Computed values

Crystal	Space group	Case	Theory	Result
Cu2 La1 Rh3	P6/mmm	-	DFT-r2SCAN	electric field gradient (EFG) Vzz at lanthanum nuclei 5.57 ×10²¹ V/m²; EFG asymmetry parameter η at the La site 0.00; La quadrupolar coupling magnitude 27.7 MHz; highest-frequency La NQR line 5.94 MHz; electric field gradient (EFG) Vzz at rhodium nuclei -6.25 ×10²¹ V/m²; EFG asymmetry parameter η at the Rh site 0.03
Fe2 In1 O6 Sn1	P1	-	r²SCAN+U and HSE06	ε(0) 14.5
B2 Mn5 V1 W2	P4/mbm	-	DFT-r2SCAN	modulus of the V atomic spin moment with SO coupling 0.77 Bohr magnetons; modulus of the W atomic spin moment with SO coupling 0.23 Bohr magnetons; net spin moment μS from a spin-orbit calculation 2.79 μB per formula unit
Ni1 Sb1 Te3	C2/m	-	r²SCAN+rVV10	interband imaginary permittivity ε″ at 0.5 eV 57; interband imaginary permittivity ε″ at 0.75 eV 44; interband imaginary permittivity ε″ at 1 eV 37; interband imaginary permittivity ε″ at 1.25 eV 31; interband imaginary permittivity ε″ at 1.5 eV 31; interband imaginary permittivity ε″ at 2 eV 24
Co4 Cu4 Ru1	I4/mmm	-	DFT-PBEsol	total magnetic moment per atom 0.86 μ_B/atom
Cl1 O4 Sb3	P2/c	free carriers (electrons)	HSE06 + SOC	600 K Seebeck coefficient when doped to 1e+18 carriers per cubic centimeter -684 μV K⁻¹; 600 K Seebeck coefficient when doped to 1e+19 carriers per cubic centimeter -486 μV K⁻¹; 600 K Seebeck coefficient when doped to 1e+20 carriers per cubic centimeter -292 μV K⁻¹; 600 K Seebeck coefficient when doped to 1e+21 carriers per cubic centimeter -132 μV K⁻¹
O1 Sb1 Sn1 Sr4	Cmcm	-	r²SCAN+rVV10	electric field gradient (EFG) Vzz at tin nuclei 12.9 ×10²¹ V/m²; EFG asymmetry parameter η at the Sn site 0.45; electric field gradient (EFG) Vzz at antimony nuclei -1.60 ×10²¹ V/m²; EFG asymmetry parameter η at the Sb site 1; Sb quadrupolar coupling magnitude 21.0 MHz; highest-frequency Sb NQR line 5.55 MHz
Cl4 Cs1 Cu2 Li1	I222	-	DFT-HSE06	computed band gap 3.96 eV
Ba1 Li1 P1 (101̄1)	P6₃/mmc	slab: large	the study of adsorption in HSE06 (starting from r²SCAN's structures)	CO adsorption energy (HSE06) -0.81 eV
wurtzite indium(III) antimonide (112̄0)	-	-	r²SCAN+rVV10	surface energy σ 0.49 J m-2
O13 P2 V4	P1	-	r²SCAN+U	Curie temperature 54 K; T_MFA 155 K; TCW 149 K; magnon bandwidth 154 meV; Dsw 69 meV Å²; exchange constant A 0.55 pJ/m
CuAlOS	P21/c	-	DFT-r2SCAN	total magnetic moment per atom 0.00 μ_B/atom